formula  symmetry  method  result
tetragonal LaPd$_{6}$Sb  P4/mmm  DFT (r2SCAN)  cell volume 139.6 Å³; number of formula units Z 1
rhombohedral sodium azide  -  TPSS  unit cell volume (hexagonal axes, Z = 3) 184.6 Å³